{"compound": "natrotantite (Na2Ta4O11)", "method": "r2SCAN shifted to the HSE06 gap", "n⊥c (λ = 589 nm)": 2.12, "refractive index along the c axis at 589 nm": 2.20}